Computed values

crystal	method	remark	result
crystalline Ir on amorphous Al2O3 with 7 O/nm² between them	r2SCAN with HSE06 band edges	a learned potential made the glass; doubtful	Schottky barrier height for holes 2.225 eV
Al3Ru on a-ZrO2	r2SCAN with HSE06 band edges	a learned potential made the glass; doubtful	Schottky barrier height for holes 4.282 eV
orthorhombic BaPd (010) on an emplectite BiCuS2 (001) substrate	r2SCAN+rVV10 with HSE06 band edges	this method failed a lab check: a barrier's change between two metals on one substrate	Schottky barrier height for holes 1.04 eV
4H-SiC/a-Sr2Ta2O7 interface	r2SCAN with hybrid band edges	a learned potential made the glass	hole tunneling barrier 2.72 eV
crystalline NbZrN2 on amorphous Al2O3	r2SCAN with HSE06 band edges	a learned potential made the glass; doubtful	Schottky barrier height for holes 5.017 eV
4H-SiC/a-Al0.9Ga0.1O1.5 interface	r2SCAN with hybrid band edges	a learned potential made the glass	hole tunneling barrier 3.201 eV
crystalline TaTiC2 on a-ZrO2	r2SCAN with HSE06 band edges	a learned potential made the glass; doubtful	Schottky barrier height for holes 3.908 eV
largely disordered Ti3Ni on a-HfO2, interfacial oxygen 7 nm⁻²	r2SCAN with HSE06 band edges	a learned potential made the glass; doubtful	Schottky barrier height for holes 4.381 eV